Compound & Symmetry & System & Theory & Result \\
\hline
Ba6Pt2Au & P-31m & - & r2SCAN+rVV10 & number of electrons in occupied 5p states per Ba atom 6.0; centroid of the occupied Ba 5p PDOS (E_F = 0) -14.30 eV; number of electrons in occupied 5d states per Pt atom 9.5; centroid of the occupied Pt 5d PDOS (E_F = 0) -3.09 eV; number of electrons in occupied 5d states per Au atom 9.8; centroid of the occupied Au 5d PDOS (E_F = 0) -4.93 eV \\
Al1 In3 N4 & P-43m, #215 & keeping the ScIn₃N₄ lattice & HSE & calculated direct gap E_g,dir 1.170 eV \\
N4 P2 Sn1 & Cmm2, #35 & at a temperature of 600 K & r²SCAN & median MFP of heat-carrying phonons 110 nm; median group velocity v_g of the heat carriers 3.6 km/s; median relaxation time of heat-carrying phonons 27 ps \\
Ti₃Ge (100)/TiSi (210) junction & - & - & r2SCAN+rVV10 & work of separation per unit area 3.28 J m-2; minimum interfacial distance 2.43 angstrom; contact potential V_c -0.577 eV \\